thorium protactinium oxide (Th₃PaO₈) (space group Cmmm, #65); r2SCANh; calculated least direct gap 1.73 eV; density 10.13 g/cm³
sodium cadmium chloride (Na₂CdCl₄) (space group Pbam, #55); hybrid DFT (HSE06); calculated least direct gap 5.18 eV
BaH₂SI₂ (space group Pnma, #62); DFT (r2SCAN); calculated least direct gap 3.85 eV; calculated band gap with spin-orbit coupling 3.59 eV
RbClO4 (space group F-43m); hybrid DFT (HSE06); calculated least direct gap 7.13 eV; density 2.63 g/cm³; energy above competing phases 87 meV/atom; vs observed: RbClO4 (orthorhombic, Pnma): density = 3.014 g/cm³ (single crystal)
Na₂Nb₄O₇(SeO₃)₄ (space group P-1, #2); r2SCAN+rVV10; calculated least direct gap 3.03 eV
α-quartz GeO₂; DFT (r2SCAN); calculated least direct gap 4.28 eV; vs observed: band gap = 6.6 eV (hexagonal, quartz type)
barium cadmium oxide (BaCdO₂) (space group Pnma, #62); r2SCANh; calculated least direct gap 2.29 eV; density 6.96 g/cm³; energy above competing phases -23 meV/atom
tetragonal PdO; hybrid DFT (HSE06); calculated least direct gap 0.90 eV; vs observed: band gap = 1.0 eV
rutile (TiO₂); hybrid DFT (HSE06); calculated least direct gap 3.38 eV; vs observed: smallest direct gap = 3.2 eV (rutile)
Tl3AlF6 (space group Fm-3m); hybrid DFT (HSE06); calculated least direct gap 4.82 eV; density 6.94 g/cm³; energy above competing phases 19 meV/atom
strontium copper fluoride (Sr₂CuF₆) (space group Cmce, #64); DFT (r2SCAN); calculated least direct gap 2.62 eV
NdPS (space group Pnma, #62); hybrid DFT (HSE06) (remark: 4f levels left out); calculated least direct gap 1.21 eV
lithium thallium yttrium chloride (LiTl₂YCl₆) (space group Fm-3m, #225); hybrid DFT (HSE06); calculated least direct gap 5.33 eV
Tl₂TeBr₂Cl₄ (space group I4/m, #87); hybrid DFT (HSE06); calculated least direct gap 3.22 eV
Li₂EuGeS₄ (space group I-42m, #121); DFT (r2SCAN); calculated least direct gap 0.39 eV
Sr(BF₄)(HF₂) (space group P2, #3); hybrid DFT (HSE06); calculated least direct gap 9.99 eV
Tl₃SbTe₄ (space group I-43m, #217); hybrid DFT (HSE06); calculated least direct gap 0.39 eV
rubidium silver tantalum sulfide (Rb₂AgTaS₄) (space group Fddd, #70); hybrid DFT (HSE06); calculated least direct gap 3.50 eV
Rb₂ZnSiTe₄ (space group C2, #5); hybrid DFT (HSE06); calculated least direct gap 2.49 eV
ScOI (space group P2₁/c, #14); hybrid DFT (HSE06); calculated least direct gap 3.22 eV
TiGeO3 (space group R-3); hybrid DFT (HSE06); calculated least direct gap 2.41 eV
NiCoFe4O8 (space group R3m); r2SCAN+U; calculated least direct gap 1.75 eV
sodium gallium titanium oxide (NaGa₅Ti₂O₁₂) (space group Pbam, #55); hybrid DFT (HSE06); calculated least direct gap 4.56 eV
lead indium iodide (PbInI₅) (space group P4/n, #85); hybrid DFT (HSE06); calculated least direct gap 2.42 eV